Computed values

silver cadmium tin telluride (Ag₂CdSnTe₄) (space group #121) by r2SCAN+rVV10 → pressure derivative of the highest mode frequency 5.2 cm-1/GPa, Grueneisen coefficient of the highest-lying vibrational mode 1.25, minimum mode Grüneisen parameter for frequencies at or above 50 cm-1 -0.9, modulus of volume elasticity 44 GPa
GaAl₃Cu₂Pt₈La₂ (space group #6) by DFT-r2SCAN → enthalpy of formation -0.93 eV/atom
Sr2BiSbO6 (space group R-3), at 2 GPa by DFT-PBEsol → softest optical mode frequency at q = 0 (negative if unstable) 72.26 cm-1, orientationally averaged electronic relative permittivity ε_r,∞ 5.107, directionally averaged long-wavelength refractive index 2.260, birefringence (n_e − n_o) -0.101
hexagonal lanthanum oxide (space group #164), hydrogen–aluminum defect pair (Hᵢ–Al_{La}) by DFT-HSE06 → complex binding energy (positive if bound) for (Al_{La}–Hᵢ)• from Al_{La}× + Hᵢ• 0.85 eV, complex binding energy (positive if bound) for (Al_{La}–Hᵢ)′ from Al_{La}× + Hᵢ′ 0.31 eV
magnesium platinum germanide (MgPt₇Ge₂) (space group #139) by DFT-r2SCAN → Pt 5d PDOS per atom integrated over occupied states 9.1, Pt 5d-band center vs. E_F (occupied states) -3.38 eV, Ge 4s PDOS per atom integrated over occupied states 1.4, Ge 4s-band center vs. E_F (occupied states) -10.21 eV, Ge 4p PDOS per atom integrated over occupied states 2.8, Ge 4p-band center vs. E_F (occupied states) -5.16 eV
Mn in Au at 750 K by DFT-r2SCAN → Gibbs energy of GB segregation -0.146 eV, strongest segregation energy -0.074 eV, change in crystal volume due to one solute atom -1.854 Å³
Zr4Ir2N (space group Fd-3m), (111) surface, ending in Zr3N over Ir and, on the other side, ending in Ir over 3 Zr by DFT-r2SCAN → avg. surface energy γ_s 2.06 J m⁻², mean tensile surface stress τ (in-plane average) 2.2 N/m
Y4IrAu3 (space group P4/mmm) by DFT-r2SCAN → cell volume per atom 22.2 Å3/atom
Ga3GeCN3 (space group Pm), at 3 GPa by DFT-r2SCAN (remark: without LO-TO splitting) → ω_max(Γ) 767 cm-1
rubidium silver cerium bromide (Rb₂AgCeBr₆) (space group #14) by r2SCAN+U → energy above the convex hull 23 meV/atom, mass per unit volume 4.21 g/cm^3
InAlB₈P₆Sb₄ (space group #6) by DFT-HSE06 → theoretical band gap 0.76 eV
tantalum tin antimonide (Ta₁₂Sn₃Sb) (space group #47) by DFT-r2SCAN → density of states at the Fermi level with spin-orbit coupling 1.05 per eV per atom
barium nickelate (space group #186), under biaxial strain of +2% in the (0001) plane, other dimensions fixed by DFT-PBEsol (remark: doubtful) → orientationally averaged electronic relative permittivity ε_r,∞ 6.160, directionally averaged long-wavelength refractive index 2.482
yttrium rhodium telluride (YRhTe) (space group #216) by DFT-r2SCAN → Te 5p PDOS per atom integrated over occupied states 4.3, barycentre of the filled part of the Te 5p band referenced to the valence band edge E_v -4.41 eV
CdIn2SnN4 (space group I-42m) by HSE06+D3 → cell volume per atom 15.1 Å3/atom
KRbSb₂S₄ (space group #5), (100) facet, film 7.6 angstroms in thickness by r2SCAN+D3(BJ) → VBM depth below vacuum 4.29 eV
Y-Zn-Ga compound YZnGa (space group #194) by DFT-r2SCAN → elastic shear modulus 62.5 GPa, Young's modulus (Y) 149 GPa, Poisson's ratio 0.19, mass per unit volume 6.17 g/cm^3, B 77.4 GPa, universal anisotropic index 0.47
scandium copper oxide (ScCuO₃) (space group #167), constrained to the GdCuO₃ lattice by OFR2 → DOS near E_F (about ±0.2 eV) 0.304 states/eV per atom
cobalt triantimonide (space group #204), (110) facet, without spin polarization by DFT-r2SCAN (remark: may be polar) → γ_surf 0.98 J m⁻²
VEuO₃Cl (space group #14) by DFT-r2SCAN → Eu magnetic moment 6.43 μB, V magnetic moment 0.33 μB
La2Co2AlSi (space group P4mm) by N12 → enthalpy of formation -0.63 eV/atom
amorphous W₄₈Zr₃₈Al₁₄ by DFT-r2SCAN (remark: a learned potential made the glass; this method failed its lab check) → total thermal conductivity κ_tot at 600 K 9.92 W/(m·K)
Al₆GaNAs₆ (space group #8), -1.2% uniaxial strain parallel to [100] by DFT-PBEsol → orientationally averaged effective hole mass (harmonic average) 0.369 m₀, total energy per atom referenced to zero strain 0.630 meV/atom, uniaxial stress (+ tensile, − compressive) -0.800 GPa
strontium iron zirconium oxide (Sr₃Fe₂ZrO₉) (space group #164) by r2SCAN+U (remark: metallic, and in good metals electrons carry most of the heat) → B/G 1.71, longitudinal elastic wave velocity (v_l) 7.21 km s⁻¹, shear wave velocity 4.13 km s⁻¹, mean sound velocity v_m 4.59 km s⁻¹, Debye characteristic temperature 593 K, minimum lattice thermal conductivity κ_min 1.6 W/(m·K)
NaZn(CO₃)(OH) (space group #7) by DFT-r2SCAN → cell volume per atom 10.5 Å3/atom
magnesium cadmium zinc sulfide (Mg₂Cd₂ZnS₅) (space group #44) by vdW-DF-cx → enthalpy of formation -1.04 eV/atom
rubidium scandium telluride (RbScTe₂) (space group #194) by r2SCAN+rVV10 → energy above the convex hull 0.0 meV/atom, E_coh 3.99 eV/atom, mass per unit volume 4.77 g/cm^3, formation energy E_f calculated with spin–orbit coupling (SOC) -1.465 eV/atom
TiN(001) on ZrO₂(110) (polar orthorhombic hafnia structure) by r2SCAN+rVV10 with HSE06 band edges → electron Schottky barrier 1.58 eV [observed: TiN on ZrO2: Schottky barrier for electrons 2 eV (film, in ZrO2/SrO/ZrO2 capacitor stack, approximate, internal photoemission)]
BaGeTeO₆ (space group #149) by DFT-r2SCAN → average electron effective mass 0.51 m₀
Li0.75Ag0.25TaO3 (space group R3c), random alloy by DFT-HSE06 → theoretical band gap 4.00 eV
Cr₂ZnSe₂S₂ (space group #216), temp. 600 K by DFT-r2SCAN → cutoff frequency for 50% of the phonon heat transport 44 cm-1, cutoff frequency for 90% of the phonon heat transport 91 cm-1
Ba2BiCoO5 (space group Cmc21) by r2SCAN+U → Co–O nearest-neighbor distance 1.82 Å, Bi–O nearest-neighbor distance 2.07 Å, Ba–O nearest-neighbor distance 2.62 Å